DFT results

r2SCAN predicts that the iron aluminum silicide Fe₂AlSi [P4/mmm, No. 123] has a volume-normalized absorption cross section of a small nanosphere in water (400–700 nm) of 15 μm²/μm³ and a volume-normalized absorption cross section of a small nanosphere in water (700–1350 nm) of 9.6 μm²/μm³. r2SCAN predicts that intermetallic Pd₃Pt₂In₂ [C2/m, No. 12] has a volume-normalized absorption cross section of a small nanosphere in water (400–700 nm) of 21 μm²/μm³ and a volume-normalized absorption cross section of a small nanosphere in water (700–1350 nm) of 5.1 μm²/μm³. r2SCAN+rVV10 predicts that SrPdBi [I41md] has a volume-normalized absorption cross section of a small nanosphere in water (400–700 nm) of 21 μm²/μm³ and a volume-normalized absorption cross section of a small nanosphere in water (700–1350 nm) of 11 μm²/μm³. r2SCAN+rVV10 gives intermetallic SrCaIrZn [R3m, No. 160] a volume-normalized absorption cross section of a small nanosphere in water (400–700 nm) of 26 μm²/μm³ and a volume-normalized absorption cross section of a small nanosphere in water (700–1350 nm) of 9.9 μm²/μm³. r2SCAN gives intermetallic La₂MgZn₃In₄ [P4̄m2, No. 115] a volume-normalized absorption cross section of a small nanosphere in water (400–700 nm) of 13 μm²/μm³ and a volume-normalized absorption cross section of a small nanosphere in water (700–1350 nm) of 4.6 μm²/μm³. r2SCAN+rVV10 gives the barium calcium rhodium silicide BaCaRh₂Si₂ [P4mm, No. 99] a volume-normalized absorption cross section of a small nanosphere in water (400–700 nm) of 22 μm²/μm³ and a volume-normalized absorption cross section of a small nanosphere in water (700–1350 nm) of 7.2 μm²/μm³. r2SCAN predicts that intermetallic ScMg₃Pd₂ [Pmc2₁, No. 26] has a volume-normalized absorption cross section of a small nanosphere in water (400–700 nm) of 23 μm²/μm³ and a volume-normalized absorption cross section of a small nanosphere in water (700–1350 nm) of 4.1 μm²/μm³. r2SCAN predicts that intermetallic LaNiGa₆ [P4/mmm, No. 123] has a volume-normalized absorption cross section of a small nanosphere in water (400–700 nm) of 11 μm²/μm³ and a volume-normalized absorption cross section of a small nanosphere in water (700–1350 nm) of 5.1 μm²/μm³. r2SCAN predicts that intermetallic Nb₂Ru₃Pd₃ [Pmmm, No. 47] has a volume-normalized absorption cross section of a small nanosphere in water (400–700 nm) of 7.2 μm²/μm³ and a volume-normalized absorption cross section of a small nanosphere in water (700–1350 nm) of 2.7 μm²/μm³. r2SCAN predicts that intermetallic TiMoRh₆ [P4/mmm, No. 123] has a volume-normalized absorption cross section of a small nanosphere in water (400–700 nm) of 5.7 μm²/μm³ and a volume-normalized absorption cross section of a small nanosphere in water (700–1350 nm) of 2.1 μm²/μm³. r2SCAN gives the yttrium scandium selenide Y₂Sc₃Se₆ [C2/m, No. 12] a volume-normalized absorption cross section of a small nanosphere in water (400–700 nm) of 9.1 μm²/μm³ and a volume-normalized absorption cross section of a small nanosphere in water (700–1350 nm) of 27 μm²/μm³. r2SCAN predicts that the lanthanum chromium carbide La₃CrC₃ [Cmcm, No. 63] has a volume-normalized absorption cross section of a small nanosphere in water (400–700 nm) of 14 μm²/μm³ and a volume-normalized absorption cross section of a small nanosphere in water (700–1350 nm) of 6.0 μm²/μm³. r2SCAN predicts that the barium yttrium platinum phosphide BaYPt₂P₂ [P3̄m1, No. 164] has a volume-normalized absorption cross section of a small nanosphere in water (400–700 nm) of 24 μm²/μm³ and a volume-normalized absorption cross section of a small nanosphere in water (700–1350 nm) of 6.4 μm²/μm³. r2SCAN gives Pd2Pt5Cu2 [C2/m] a volume-normalized absorption cross section of a small nanosphere in water (400–700 nm) of 14 μm²/μm³ and a volume-normalized absorption cross section of a small nanosphere in water (700–1350 nm) of 2.5 μm²/μm³. r2SCAN predicts that the scandium cobalt nickel boride ScCoNiB₂ [I4̄m2, No. 119] has a volume-normalized absorption cross section of a small nanosphere in water (400–700 nm) of 19 μm²/μm³ and a volume-normalized absorption cross section of a small nanosphere in water (700–1350 nm) of 4.6 μm²/μm³. r2SCAN predicts that Ag6AlF8 [P-3m1] has a volume-normalized absorption cross section of a small nanosphere in water (400–700 nm) of 5.3 μm²/μm³ and a volume-normalized absorption cross section of a small nanosphere in water (700–1350 nm) of 20 μm²/μm³. r2SCAN predicts that CaPdAu6 [P4/mmm] has a volume-normalized absorption cross section of a small nanosphere in water (400–700 nm) of 26 μm²/μm³ and a volume-normalized absorption cross section of a small nanosphere in water (700–1350 nm) of 4.4 μm²/μm³. r2SCAN gives TiZn2Al [P4/mmm] a volume-normalized absorption cross section of a small nanosphere in water (400–700 nm) of 16 μm²/μm³ and a volume-normalized absorption cross section of a small nanosphere in water (700–1350 nm) of 6.7 μm²/μm³. r2SCAN gives the manganese neptunium nitride MnNp₂N₃ [Immm, No. 71] a volume-normalized absorption cross section of a small nanosphere in water (400–700 nm) of 13 μm²/μm³ and a volume-normalized absorption cross section of a small nanosphere in water (700–1350 nm) of 6.0 μm²/μm³. r2SCAN gives intermetallic YAgGa₂ [Cmcm, No. 63] a volume-normalized absorption cross section of a small nanosphere in water (400–700 nm) of 14 μm²/μm³ and a volume-normalized absorption cross section of a small nanosphere in water (700–1350 nm) of 4.8 μm²/μm³. r2SCAN predicts that intermetallic YCu₄Zn [F4̄3m, No. 216] has a volume-normalized absorption cross section of a small nanosphere in water (400–700 nm) of 17 μm²/μm³ and a volume-normalized absorption cross section of a small nanosphere in water (700–1350 nm) of 4.5 μm²/μm³. r2SCAN predicts that intermetallic YRhAg₂ [P4/mmm, No. 123] has a volume-normalized absorption cross section of a small nanosphere in water (400–700 nm) of 13 μm²/μm³ and a volume-normalized absorption cross section of a small nanosphere in water (700–1350 nm) of 3.1 μm²/μm³. r2SCAN predicts that intermetallic Au₃Bi [R3̄m, No. 166] has a volume-normalized absorption cross section of a small nanosphere in water (400–700 nm) of 13 μm²/μm³ and a volume-normalized absorption cross section of a small nanosphere in water (700–1350 nm) of 3.9 μm²/μm³. r2SCAN gives intermetallic Pd₁₂PtIn₃ [P4/mmm, No. 123] a volume-normalized absorption cross section of a small nanosphere in water (400–700 nm) of 17 μm²/μm³ and a volume-normalized absorption cross section of a small nanosphere in water (700–1350 nm) of 3.8 μm²/μm³. r2SCAN predicts that the barium platinum silicide BaPtSi₃ [I4mm, No. 107] has a volume-normalized absorption cross section of a small nanosphere in water (400–700 nm) of 15 μm²/μm³ and a volume-normalized absorption cross section of a small nanosphere in water (700–1350 nm) of 5.4 μm²/μm³. r2SCAN predicts that Sr₂AuGe₂Si [Fmmm, No. 69] has a volume-normalized absorption cross section of a small nanosphere in water (400–700 nm) of 11 μm²/μm³ and a volume-normalized absorption cross section of a small nanosphere in water (700–1350 nm) of 7.0 μm²/μm³. r2SCAN predicts that intermetallic Y₃Ir₂In₄ [P6̄, No. 174] has a volume-normalized absorption cross section of a small nanosphere in water (400–700 nm) of 14 μm²/μm³ and a volume-normalized absorption cross section of a small nanosphere in water (700–1350 nm) of 6.7 μm²/μm³. r2SCAN gives Ir2InGa2 [I4/mmm] a volume-normalized absorption cross section of a small nanosphere in water (400–700 nm) of 14 μm²/μm³ and a volume-normalized absorption cross section of a small nanosphere in water (700–1350 nm) of 3.9 μm²/μm³. r2SCAN gives the rhodium palladium tin boride Rh₄Pd₂Sn₂B [I4/mmm, No. 139] a volume-normalized absorption cross section of a small nanosphere in water (400–700 nm) of 14 μm²/μm³ and a volume-normalized absorption cross section of a small nanosphere in water (700–1350 nm) of 2.8 μm²/μm³. r2SCAN gives intermetallic FrTl₂In [P2₁/m, No. 11] a volume-normalized absorption cross section of a small nanosphere in water (400–700 nm) of 19 μm²/μm³ and a volume-normalized absorption cross section of a small nanosphere in water (700–1350 nm) of 4.1 μm²/μm³. r2SCAN predicts that intermetallic Ti₂Pd₂Cu₃ [C2/m, No. 12] has a volume-normalized absorption cross section of a small nanosphere in water (400–700 nm) of 10 μm²/μm³ and a volume-normalized absorption cross section of a small nanosphere in water (700–1350 nm) of 4.6 μm²/μm³. r2SCAN gives intermetallic Ti₈PdZn₃ [P4/mmm, No. 123] a volume-normalized absorption cross section of a small nanosphere in water (400–700 nm) of 15 μm²/μm³ and a volume-normalized absorption cross section of a small nanosphere in water (700–1350 nm) of 3.8 μm²/μm³.